Computed values

Tc2SeS3 (P-1) by DFT-r2SCAN => volume of the conventional unit cell 238.3 Å³, number of atoms in the cell 12
VMo3B4 (P-1, No. 2) by PET-OMAD-S (machine-learned potential) => volume of the conventional unit cell 158.1 Å³, number of formula units Z 2, volume per atom 9.883 Å³
Cs2LiSiS4 (C2/m) by DFT-r2SCAN => volume of the conventional unit cell (32 atoms) 987.5 Å³
rhombohedral Bi (R-3m) by DFT-PBEsol => volume of the conventional unit cell (hexagonal axes) 206.5 Å³, number of atoms in the cell 6, volume per atom 34.41 Å³
MgZrAg (P63/mmc) by PET-MAD-S 1.6 (machine-learned potential) => volume of the conventional unit cell (Z = 2) 117.3 Å³
RuCuGa (P4/nmm) by MS-B86bl => volume of the conventional unit cell (Z = 2) 78.55 Å³, volume per atom 13.09 Å³
TiOCl2 (Imm2, No. 44) by r²SCAN+rVV10 => volume of the conventional unit cell (8 atoms) 154.4 Å³, volume per atom 19.30 Å³
CuAlSeS (Pm, No. 6) by DFT-r2SCAN => volume of the conventional unit cell (8 atoms) 200.3 Å³
Mn2WO6 (P6_322, No. 182) by r²SCAN+rVV10 => volume of the conventional unit cell 198.4 Å³, number of atoms in the cell 18
ScAg6Zn8 (R-3, No. 148) by DFT-r2SCAN => volume of the conventional unit cell (hexagonal axes) 746.5 Å³, number of formula units Z 3
ZrAgZn (P4/nmm) by DFT-r2SCAN => volume of the conventional unit cell (Z = 2) 107.3 Å³, volume per atom 17.88 Å³
La2MnO4 (Cmce) by DFT-r2SCAN => volume of the conventional unit cell (28 atoms) 408.0 Å³
Ti2CrGa (P4/mmm, No. 123) by DFT-r2SCAN => volume of the conventional unit cell (Z = 1) 59.24 Å³
Cs2CdPbH6 (Fm-3m) by PET-MAD-S 1.6 (machine-learned potential) => volume of the conventional unit cell 696.0 Å³, number of atoms in the cell 40, volume per atom 17.40 Å³
Sc2Sb2SeTe5 (Cm, No. 8) by PBE+D3(BJ) => volume of the conventional unit cell 557.2 Å³, number of formula units Z 2, volume per atom 27.86 Å³
Ga3Al5As3Sb5 (R3m, No. 160) by PET-OMat-S (machine-learned potential) => volume of the conventional unit cell (hexagonal axes) 1328 Å³, number of formula units Z 3
Ga5As4Sb (R3m) by DFT-PBE => volume of the conventional unit cell (hexagonal axes) 749.5 Å³, number of atoms in the cell 30, volume per atom 24.98 Å³
K6GeBr8 (R-3, No. 148) by r²SCAN+rVV10 => volume of the conventional unit cell (hexagonal axes, Z = 3) 1496 Å³, volume per atom 33.25 Å³
ordered Zr0.5Ti0.5Co2 (F-43m, No. 216) by PET-OMat-S (machine-learned potential) => volume of the conventional unit cell 311.6 Å³, number of atoms in the cell 24
K3GaAs2 (Ibam, No. 72) by rev-vdW-DF2 => volume of the conventional unit cell (24 atoms) 753.6 Å³
Ca3Ga2Te2O12 (P1) by DFT-r2SCAN => volume of the conventional unit cell (Z = 1) 221.0 Å³
NaO (C2/m, No. 12) by DFT-HSE06 => volume of the conventional unit cell (8 atoms) 109.9 Å³
ScHf3N4 (Cmmm, No. 65) by DFT-PBEsol => volume of the conventional unit cell 181.0 Å³, number of formula units Z 2
fluorite-type Al2Cu (Fm-3m) by DFT-r2SCAN => volume of the conventional unit cell (Z = 4) 188.4 Å³